Simulation summary

At the PBEsol with spin–orbit coupling level, CaScPt$_{2}$ in P4/mmm shows a plasma energy (a) of 6.0 eV and a plasma energy (c) of 6.0 eV.

At the PBEsol with spin–orbit coupling level, ScZrSnC in P63mc shows a plasma energy of 3.6 eV, a root mean square Fermi speed of 0.59 ×10⁶ m/s, a coupling weighted logarithmic mean phonon energy of 25 meV, a coupling weighted root mean square phonon energy of 36 meV, a lambda times mean square phonon energy of 230 meV² and a phonon energy below which half of lambda lies of 25 meV.

At the r2SCAN level, Mo$_{2}$CoB$_{2}$ in Immm shows a plasma energy (a) of 4.1 eV, a plasma energy (b) of 4.8 eV and a plasma energy (c) of 3.7 eV.

At the r2SCAN level, WRu$_{3}$ in P6$_{3}$/mmc shows a plasma energy (a) of 5.0 eV and a plasma energy (c) of 6.8 eV.

At the r2SCAN level, CaAu$_{4}$Cd$_{2}$ in I4/mmm shows a plasma energy of 5.6 eV, a root mean square Fermi speed of 0.92 ×10⁶ m/s, a states of both spins at Fermi level of 0.29 per eV per atom, an electron phonon coupling lambda of 0.35, a transport electron phonon coupling of 0.36 and a phonon energy below which half of the transport coupling lies of 7.1 meV.

At the r2SCAN level, TiTa$_{3}$C$_{4}$ in Pm$\bar{3}$m shows a plasma energy of 7.3 eV, a root mean square Fermi speed of 0.87 ×10⁶ m/s, a coupling weighted logarithmic mean phonon energy of 26 meV, a coupling weighted root mean square phonon energy of 42 meV, a lambda times mean square phonon energy of 1100 meV² and a phonon energy below which half of lambda lies of 19 meV.

At the r2SCAN level, Ir2HfAl in I4/mmm shows a plasma energy (a) of 1.3 eV and a plasma energy (c) of 9.0 eV.

At the r2SCAN level, Hf$_{3}$Ge$_{2}$ in P4/mbm shows a plasma energy of 3.4 eV, a root mean square Fermi speed of 0.36 ×10⁶ m/s, a states of both spins at Fermi level of 0.64 per eV per atom, an electron phonon coupling lambda of 0.48, a transport electron phonon coupling of 0.51 and a phonon energy below which half of the transport coupling lies of 13 meV.

At the r2SCAN level, SrNbO$_{3}$ in Pnma shows a plasma energy of 4.7 eV, a root mean square Fermi speed of 0.66 ×10⁶ m/s, a coupling weighted logarithmic mean phonon energy of 34 meV, a coupling weighted root mean square phonon energy of 48 meV, a lambda times mean square phonon energy of 530 meV² and a phonon energy below which half of lambda lies of 39 meV.

According to r2SCAN, ThTc$_{2}$ in P6$_{3}$/mmc has a plasma energy of 3.8 eV, a root mean square Fermi speed of 0.38 ×10⁶ m/s, a coupling weighted logarithmic mean phonon energy of 8.6 meV, a coupling weighted root mean square phonon energy of 13 meV, a lambda times mean square phonon energy of 130 meV² and a phonon energy below which half of lambda lies of 9.3 meV.

At the PBEsol level, CaMn$_{2}$Ge$_{2}$ in I4/mmm shows a plasma energy (carriers by spin, each) of 1.5 eV, a states at Fermi level (carriers by spin, each) of 0.30 per eV per atom, an electron phonon coupling lambda (carriers by spin, each) of 0.30 and a transport electron phonon coupling (carriers by spin, each) of 0.31.

At the r2SCAN level, Zr3Rh4 in R-3 shows a plasma energy of 2.6 eV, a root mean square Fermi speed of 0.26 ×10⁶ m/s, a coupling weighted logarithmic mean phonon energy of 7.2 meV, a coupling weighted root mean square phonon energy of 12 meV, a lambda times mean square phonon energy of 120 meV² and a phonon energy below which half of lambda lies of 8.5 meV.

Experiment gives TaSi2 (P6222) a plasma energy of 3.45 eV (optical). At the r2SCAN level, TaSi$_{2}$ in I4/mmm shows a plasma energy of 5.9 eV, a root mean square Fermi speed of 0.86 ×10⁶ m/s, a coupling weighted logarithmic mean phonon energy of 26 meV, a coupling weighted root mean square phonon energy of 31 meV, a lambda times mean square phonon energy of 300 meV² and a phonon energy below which half of lambda lies of 32 meV.

According to r2SCAN, Ho$_{2}$NiGe$_{6}$ in Amm2 has a plasma energy (a) of 4.5 eV, a plasma energy (b) of 5.0 eV and a plasma energy (c) of 2.4 eV.